Computed values

Crystal & Symmetry & Case & Functional & Median free path (heat carriers) [nm] & Median speed (heat carriers) [km/s] & Median lifetime (heat carriers) [ps] \\
\hline
ScOF & P21/c & at 600 K & r²SCAN & 3.3 & 3.2 & 1.2 \\
MgCd4S5 & R3m & at T = 300 K & r²SCAN+rVV10 & 69 & 2.0 & 35 \\
Cu2AlBS4 & I-4 & at T = 600 K & r²SCAN & 73 & 3.3 & 22 \\
InSe & C2/m & at 300 K & r²SCAN+rVV10 & 35 & 1.7 & 21 \\
Ba2SiO2S2 & P2_1/m & at T = 300 K & r²SCAN & 27 & 2.2 & 12 \\
K2Mn3Cl8 & C2/m & at T = 300 K & r²SCAN+U+rVV10 & 18 & 2.0 & 7.6 \\
CsCl-type RhIn & Pm-3m & at 600 K & r²SCAN & 4.6 & 2.0 & 2.2 \\
CsK2AuO2 & Pnma & at 300 K & r²SCAN & 9.3 & 1.3 & 6.9 \\
CrB-type NbB & Cmcm & at 600 K & r²SCAN & 190 & 4.0 & 45 \\
Ge3AsP2 & C2/m & at 600 K & r²SCAN+rVV10 & 50 & 2.3 & 19 \\
Li2NiW2O8 & P-1 & at T = 300 K & r²SCAN+U & 30 & 2.8 & 9.7 \\
Sr4MnTiO8 & Cmmm & at T = 300 K & r²SCAN+U & 47 & 3.7 & 12 \\
SrSnS3 & Pnma & at T = 600 K & r²SCAN & 9.4 & 2.3 & 3.9 \\
LiH & Fm-3m & at T = 300 K & r²SCAN & 23 & 6.5 & 3.7 \\
Y2FeO5 & Pnma & at 600 K & r²SCAN+U & 18 & 3.2 & 5.1 \\
Ni2P5O15 & P2/c & at T = 600 K & r²SCAN+U & 3.7 & 2.5 & 1.6 \\
BiAlO3 & Pcca & at 300 K & r²SCAN & 19 & 2.3 & 9.7 \\
Zn2Mn3O8 & P6_3mc & at T = 600 K & r²SCAN+U & 27 & 3.6 & 6.9 \\
SrMg2CrN4 & Pmn2_1 & at T = 300 K & r²SCAN & 65 & 3.3 & 18 \\
Ba4SiAs4 & P-43n & at 600 K & r²SCAN+rVV10 & 35 & 1.9 & 14 \\
Na2Mg(CO3)2 & R-3 & at T = 300 K & r²SCAN & 7.7 & 3.4 & 2.0 \\
Ag2GaAlO4 & P-3m1 & at T = 600 K & r²SCAN & 16 & 4.0 & 4.2 \\
Sc2S3 & Fddd & at 300 K & r²SCAN & 57 & 3.3 & 13 \\
Ba6ZrO8 & Fm-3m & at T = 300 K & r²SCAN & 9.3 & 2.5 & 4.7 \\
BaZnO2 & Pnma & at T = 300 K & r²SCAN & 27 & 2.1 & 11 \\
TaMnIrAl & F-43m & at T = 600 K & r²SCAN & 52 & 2.9 & 16 \\
Ca4NiO6 & R-3c & at T = 300 K & r²SCAN+U & 16 & 3.8 & 4.1 \\
MgGaF5 & C222_1 & at T = 600 K & r²SCAN & 15 & 3.1 & 4.1 \\